DFT results

amorphous Co<sub>0.64</sub>Zr<sub>0.17</sub>Fe<sub>0.07</sub>B<sub>0.12</sub> alloy
functional: DFT-r2SCAN
remark: a learned potential made the glass
harmonic heat capacity (500 K): 0.409 J/(g K)
harmonic heat capacity (600 K): 0.414 J/(g K)

a-Hf<sub>0.65</sub>Pb<sub>0.25</sub>Si<sub>0.1</sub>O<sub>1.75</sub>
functional: r2SCAN+rVV10
remark: a learned potential made the glass
harmonic heat capacity (100 K): 0.124 J/(g K)
harmonic heat capacity (150 K): 0.175 J/(g K)
harmonic heat capacity (200 K): 0.214 J/(g K)
harmonic heat capacity (250 K): 0.243 J/(g K)
harmonic heat capacity (300 K): 0.265 J/(g K)
harmonic heat capacity (400 K): 0.293 J/(g K)

amorphous In73W17Al10 oxide
functional: r2SCAN+rVV10
remark: a learned potential made the glass
harmonic heat capacity (500 K): 0.421 J/(g K)
harmonic heat capacity (600 K): 0.435 J/(g K)

a-Al<sub>0.53</sub>Zr<sub>0.47</sub>O<sub>1.735</sub>
functional: r2SCAN+rVV10
remark: a learned potential made the glass
harmonic heat capacity (100 K): 0.183 J/(g K)
harmonic heat capacity (150 K): 0.310 J/(g K)
harmonic heat capacity (200 K): 0.417 J/(g K)
harmonic heat capacity (250 K): 0.500 J/(g K)
harmonic heat capacity (300 K): 0.564 J/(g K)
harmonic heat capacity (400 K): 0.647 J/(g K)

a-Hf<sub>0.76</sub>Ta<sub>0.17</sub>Zr<sub>0.07</sub>O<sub>2.08</sub>
functional: r2SCAN+rVV10
remark: a learned potential made the glass
harmonic heat capacity (500 K): 0.331 J/(g K)
harmonic heat capacity (600 K): 0.343 J/(g K)

amorphous Ca<sub>0.59</sub>Zr<sub>0.2</sub>Ti<sub>0.16</sub>P<sub>0.05</sub> alloy
functional: DFT-r2SCAN
remark: a learned potential made the glass; the alloy has partly unmixed
harmonic heat capacity (100 K): 0.353 J/(g K)
harmonic heat capacity (150 K): 0.417 J/(g K)
harmonic heat capacity (200 K): 0.445 J/(g K)
harmonic heat capacity (250 K): 0.460 J/(g K)
harmonic heat capacity (300 K): 0.468 J/(g K)
harmonic heat capacity (400 K): 0.477 J/(g K)

amorphous silicon yttrium oxynitride (Y/(Si+Y) = 0.23, N/(N+O) = 0.47)
functional: r2SCAN+rVV10
remark: a learned potential made the glass
harmonic heat capacity (500 K): 0.777 J/(g K)
harmonic heat capacity (600 K): 0.825 J/(g K)

amorphous silicon aluminum oxynitride (Al/(Si+Al) = 0.38, N/(N+O) = 0.43)
functional: r2SCAN+rVV10
remark: a learned potential made the glass
harmonic heat capacity (500 K): 0.979 J/(g K)
harmonic heat capacity (600 K): 1.04 J/(g K)